Compound  Symmetry  Theory  Result
rutile SnO2  P42/mnm  AM05  unit cell volume (6 atoms) 73.96 Å³
NbLi7O6  #1  r2SCAN  unit cell volume 124.7 Å³; number of formula units Z 1; volume per atom 8.910 Å³
Hg2PdI6  P-1  optB86b-vdW  unit cell volume 332.6 Å³; number of atoms in the cell 9
Heusler MnCo2Ge  -  r2SCAN  unit cell volume (16 atoms) 183.7 Å³
TaTl3S4  #217  RPBE  unit cell volume (Z = 2) 528.6 Å³
TaTi3Si8  #8  PET-OMat-S (machine-learned potential)  unit cell volume 349.3 Å³; number of formula units Z 2
SrTaO3  Pnma  r2SCAN  unit cell volume 261.0 Å³; number of formula units Z 4
EuB6  Pm-3m  PET-OMat-S (machine-learned potential)  unit cell volume (Z = 1) 71.99 Å³